First-principles data

With r²SCAN+U, we obtain for Ga2AlVO6 (space group C2/c, No. 15) (calculated at 600 K) a cubic anharmonic force as a percentage of the harmonic force at classical thermal displacements of 20, a four-phonon scattering as a percentage of all scattering of heat-carrying phonons of 5 and a tunnelling contribution as a percentage of thermal conductivity of 6.

With DFT-r2SCAN, we obtain for the (021) facet of HfGeSi (space group Cmcm, No. 63) a WF of 4.7 eV.